{"formula": "Fr2TlScBr6", "sg": "Fm-3m", "xc": "r2SCAN+rVV10", "nearest-neighbour bond length d(Sc–Br) [angstrom]": 2.64, "nearest-neighbour bond length d(Tl–Br) [angstrom]": 3.12, "nearest-neighbour bond length d(Fr–Br) [angstrom]": 4.07}
{"formula": "Y2CuGe", "sg": "P2_1/m", "xc": "r²SCAN", "nearest-neighbour bond length d(Cu–Ge) [angstrom]": 2.59, "nearest-neighbour bond length d(Y–Cu) [angstrom]": 2.92}
{"formula": "Ag(NO3)2", "sg": "P21/c", "xc": "r2SCAN+rVV10", "nearest-neighbour bond length d(N–O) [angstrom]": 1.21, "nearest-neighbour bond length d(Ag–O) [angstrom]": 2.18}
{"formula": "Cs2ZnBr4", "sg": "P21/m", "xc": "r2SCAN+rVV10", "nearest-neighbour bond length d(Zn–Br) [angstrom]": 2.39, "nearest-neighbour bond length d(Cs–Br) [angstrom]": 3.52}